Simulation summary

Within r²SCAN+rVV10, Sr$_{2}$ScO$_{3}$I (space group P4/nmm, tetragonal) is found to have an ab-plane hole mass of 0.76 m₀.